Formula	Symmetry	Case	Theory	Result
Ba7BiSe5	Cmcm	-	r²SCAN+rVV10	number of interstitial electrons per formula unit 0.18
ZrInN	Pnma, #62	-	r2SCAN	ΔH_f -0.6 eV atom⁻¹
CaSiP₂	I4̄2d, #122	-	r2SCAN	VB1–VB2 splitting 1.17 eV
Cu₂Ba₂O₃	C2/m, #12	mobile electrons	r²SCAN + SOC	S (300 K, doping 1e+18 cm⁻³) -505 uV/K; S (300 K, doping 1e+19 cm⁻³) -310 uV/K; S (300 K, doping 1e+20 cm⁻³) -137 uV/K; S (300 K, doping 1e+21 cm⁻³) -79 uV/K